First-principles data

BaPtCd2 (Cmcm) by r²SCAN → spectral position of the reflectivity minimum 400 nm, reflectance at the dip minimum 45 %
As<sub>4</sub>SbY<sub>5</sub> (Immm, orthorhombic) by MS-PBEl → density of states N(E) averaged over approximately E<sub>F</sub> ± 0.2 eV 0.106 states/eV per atom
CoNiPd (Imm2, orthorhombic), under biaxial strain of +0.8% in the (001) plane by PBEsol+DMFT → highest long-lived on-site d-electron moment in the paramagnetic (PM) phase 1.657 μB, largest instantaneous d-shell moment m<sub>inst</sub> 1.893 μB
AuSbSe<sub>2</sub> (R-3m, rhombohedral) by r²SCAN+rVV10 shifted to the HSE06 gap → real part of the refractive index at 589 nm with the electric field perpendicular to c 4.81, refractive index at 589 nm for light polarized along c 5.13